Simulation summary

When InGa5NPBi4 (space group Pmm2, No. 25) is calculated with SG4, the formation enthalpy is 0.07 eV atom⁻¹.
When IrSrGe (space group P213, No. 198) is calculated with r²SCAN, the formation enthalpy is -0.66 eV atom⁻¹.
When IrRh6Fe2 (space group C2/m, No. 12) is calculated with r²SCAN, the formation enthalpy is -0.05 eV atom⁻¹.
When Pb2Sb2STe4 (space group R3m, No. 160) is calculated with LDA (remark: doubtful: it includes the strain energy of another functional's geometry), the formation enthalpy is -0.20 eV atom⁻¹.